At the optPBE-vdW level, Na₂TlPS₄ (space group I4̄2m, tetragonal) shows a unit cell volume (Z = 2) of 408.4 Å³.

At the PW91 level, Zn2AsI (space group P3m1) shows a conventional cell volume (4 atoms) of 100.2 Å³.